Ar (110) [Fm3̄m]/Si₂N₂O (110) [Cmc2₁] heterojunction | r²SCAN+rVV10 with HSE06 band edges | valence offset (film less substrate): -3.12 eV | conduction offset (film less substrate): 0.644 eV
ZnGeO₃ (0001) [R3̄]/CuPN₂ (100) [I4̄2d] heterojunction | r²SCAN+rVV10 with HSE06 band edges | valence offset (film less substrate): -2.49 eV | conduction offset (film less substrate): -1.32 eV
Fm-3m LiBr(110) on I-42d CuInS2(110) | r²SCAN+rVV10 with HSE06 band edges | valence offset (film less substrate): -2.19 eV | conduction offset (film less substrate): 2.76 eV
I-42d ZnSnAs2(100) on I-42d ZnSnP2(100), fit 2 | DFT-HSE06 (remark: not checked against measurements) | valence offset (film less substrate): 0.45 eV | conduction offset (film less substrate): -0.61 eV